DFT results

## In<sub>5</sub>GaP<sub>5</sub>As [P3m1, trigonal]
PBEsol0 results
computed lowest direct bandgap: 1.521 eV

## Ga<sub>3</sub>AlO<sub>6</sub> [R-3, rhombohedral], point defect F<sub>O</sub>, frac. coords [0.01, 0.7, 0.12], Wyckoff symbol 18f
HSE06 results
(+1/0) thermodynamic transition level above the valence band edge: 5.27 eV
(+1/0) thermodynamic transition level below the conduction band edge: 0.02 eV

## Na<sub>3</sub>LiPu<sub>2</sub>Se<sub>6</sub> [C2/m, monoclinic]
r2SCAN+rVV10 results
hull distance: 12 meV/atom
cohesive energy of the solid: 3.91 eV atom⁻¹
theoretical density: 5.79 g/cm^3
spin-orbit-corrected formation energy per atom: -1.540 eV atom⁻¹

## Zn2TeSe [P3m1], Li on Zn's site, site 1a at 0 0 0, in the growth that favours it most
r2SCAN+rVV10 with HSE06 band edges results
energy of formation for net charge 0 with the electron chemical potential at the VBM: 0.47 eV
energy of formation for net charge -1 with the electron chemical potential at the VBM: 0.54 eV

## Ga7BN8 [Cm], C on N's site, site 4b at 0.08 0.28 0.53, in the growth that favours it most
r2SCAN with HSE06 band edges results
energy of formation for net charge +3 with the electron chemical potential at the VBM: 0.62 eV
energy of formation for net charge +2 with the electron chemical potential at the VBM: 1.92 eV
energy of formation for net charge 0 with the electron chemical potential at the VBM: 2.04 eV
energy of formation for net charge -1 with the electron chemical potential at the VBM: 3.24 eV

## Rb<sub>3</sub>K<sub>11</sub>(Se<sub>3</sub>)(PO<sub>4</sub>)<sub>4</sub> [P1, triclinic]
r²SCAN results
formation energy per atom: -2.2 eV atom⁻¹

## Zr<sub>2</sub>Pd<sub>2</sub>GaSb [I-42d, tetragonal]
r²SCAN results
average self-force constant of Zr: 169 N/m
average self-force constant of Pd: 155 N/m
average self-force constant of Ga: 103 N/m
average self-force constant of Sb: 162 N/m

## ZrTaCoSi<sub>2</sub> [F222, orthorhombic]
HSE06 results
remark: doubtful
average volume per atom: 16 A^3/atom